Computed values

intermetallic Ag<sub>2</sub>Au<sub>5</sub> (space group R-3m, rhombohedral) was studied in r2SCAN, where its DOS near E<sub>F</sub> (about ±0.2 eV) equals 0.267 states/eV per atom. Within v2-sregTM, intermetallic Ni<sub>5</sub>Au<sub>2</sub>Sn (space group I4/mmm, tetragonal) is found to have a DOS near E<sub>F</sub> (about ±0.2 eV) of 0.899 states/eV per atom. Within PBEsol, YBaCuFeO5 (space group P4mm) (+2% uniaxial strain along [001]) (remark: not the ground state) is found to have a DOS near E<sub>F</sub> (about ±0.2 eV) of 0.220 states/eV per atom, a spin polarization around the Fermi energy of -17.78 %, a largest local magnetic moment (spin contribution) of 3.262 Bohr magnetons, a strain-induced change in total energy of 1.355 meV atom⁻¹ and a tension-positive uniaxial stress of 1.712 GPa. Within PBEsol, MgNiPI (space group Pmm2, orthorhombic) is found to have a DOS near E<sub>F</sub> (about ±0.2 eV) of 0.718 states/eV per atom and a ⟨v<sub>F</sub>⟩ of 3.604 10⁵ m/s. Hg2ZnTe3 (space group P-3m1) was studied in PBEsol, where its DOS near E<sub>F</sub> (about ±0.2 eV) equals 0.487 states/eV per atom. intermetallic MoPd<sub>5</sub> (space group Cmmm, orthorhombic) was studied in r²SCAN+rVV10, where its DOS near E<sub>F</sub> (about ±0.2 eV) equals 0.798 states/eV per atom. Within HSEsol, intermetallic CoAu<sub>2</sub>In<sub>2</sub> (space group P3m1, trigonal) is found to have a DOS near E<sub>F</sub> (about ±0.2 eV) of 0.250 states/eV per atom, a spin polarization around the Fermi energy of -12.34 % and a largest local magnetic moment (spin contribution) of 2.023 Bohr magnetons. intermetallic MnCoPtAl (space group F-43m, cubic) was studied in GAM, where its DOS near E<sub>F</sub> (about ±0.2 eV) equals 0.272 states/eV per atom, its ⟨v<sub>F</sub>⟩ equals 6.671 10⁵ m/s, its spin polarization around the Fermi energy equals 47.66 % and its largest local magnetic moment (spin contribution) equals 3.640 Bohr magnetons. NbRu2Al (space group Fm-3m) (+1.5% biaxial strain in the (001) plane) was studied in MS0, where its DOS near E<sub>F</sub> (about ±0.2 eV) equals 0.032 states/eV per atom, its strain-induced change in total energy equals 9.509 meV atom⁻¹ and its mean in-plane normal stress in the tension-positive convention equals 7.161 GPa. intermetallic TiNbRh<sub>4</sub>Al<sub>2</sub> (space group Pmm2, orthorhombic) was studied in HSE06, where its DOS near E<sub>F</sub> (about ±0.2 eV) equals 0.421 states/eV per atom. Within r²SCAN+D3(BJ), the zirconium vanadium selenide Zr<sub>2</sub>VSe<sub>6</sub> (space group R-3, rhombohedral) (remark: doubtful) is found to have a DOS near E<sub>F</sub> (about ±0.2 eV) of 0.377 states/eV per atom. intermetallic FePt<sub>2</sub> (space group Immm, orthorhombic) was studied in r2SCAN, where its DOS near E<sub>F</sub> (about ±0.2 eV) equals 0.566 states/eV per atom, its ⟨v<sub>F</sub>⟩ equals 5.167 10⁵ m/s, its spin polarization around the Fermi energy equals -24.84 % and its largest local magnetic moment (spin contribution) equals 3.388 Bohr magnetons. A15 trimolybdenum silicide (space group Pm-3n, cubic) (-1.5% axial strain in the [001] direction) was studied in M11-L (remark: doubtful), where its DOS near E<sub>F</sub> (about ±0.2 eV) equals 0.448 states/eV per atom. A (100)-oriented surface of barium cobalt silicide BaCoSi<sub>2</sub> (space group Pmmn, orthorhombic) (thickness t = 7.7 Å) was studied in r²SCAN+rVV10, where its DOS near E<sub>F</sub> (about ±0.2 eV) equals 0.821 states/eV per atom. Within PBEsol, the scandium manganese silicide ScMnSi (space group P4/nmm, tetragonal) is found to have a DOS near E<sub>F</sub> (about ±0.2 eV) of 0.797 states/eV per atom, a spin polarization around the Fermi energy of -17.94 %, a largest local magnetic moment (spin contribution) of 1.937 Bohr magnetons, a magneto-crystalline anisotropy energy per atom (positive values indicate an easy axis) of 0.118 meV atom⁻¹, a magnetocrystalline anisotropy constant K (K > 0 for an easy axis) of 1.218 MJ/m³ and a μ<sub>orb</sub> of the most magnetic element of 0.017 Bohr magnetons. Ti3Fe2Zn (space group P4/mmm) (at 2.5 GPa) was studied in r²SCAN+rVV10, where its DOS near E<sub>F</sub> (about ±0.2 eV) equals 0.335 states/eV per atom.